Simulation summary

Ca2NiSn8 (P4/mmm)
functional: DFT (r2SCAN)
DOS(EF) (with SOC): 0.37 per eV per atom

HfZr3Ru4 (R-3m)
functional: DFT (r2SCAN)
DOS(EF) (with SOC): 0.21 per eV per atom
cohesive energy with SOC: 6.66 eV atom⁻¹

BaSrPtGe (R3m)
functional: r²SCAN+rVV10
DOS(EF) (with SOC): 0.46 per eV per atom

NbW3Te6Se2 (Pmm2)
functional: r²SCAN+rVV10
DOS(EF) (with SOC): 0.28 per eV per atom

LaNiRhGaSn (P4/nmm)
functional: DFT (r2SCAN)
DOS(EF) (with SOC): 0.83 per eV per atom

HgVSeS (R3m)
functional: r²SCAN+rVV10
DOS(EF) (with SOC): 0.35 per eV per atom

SrHfZrIr2 (I-4m2)
functional: DFT (r2SCAN)
DOS(EF) (with SOC): 0.64 per eV per atom

Th6BS5 (C2/m)
functional: DFT (r2SCAN)
DOS(EF) (with SOC): 0.58 per eV per atom

TlIrOsO6 (Imma)
functional: DFT (r2SCAN)
DOS(EF) (with SOC): 0.51 per eV per atom

HfTaSn (P4/nmm)
functional: DFT (r2SCAN)
DOS(EF) (with SOC): 0.42 per eV per atom

Ti5Ir6Al (Immm)
functional: DFT (r2SCAN)
DOS(EF) (with SOC): 0.54 per eV per atom
cohesive energy with SOC: 6.42 eV atom⁻¹

Li4AlIrO6 (C2)
functional: DFT (r2SCAN)
DOS(EF) (with SOC): 0.17 per eV per atom
cohesive energy with SOC: 4.87 eV atom⁻¹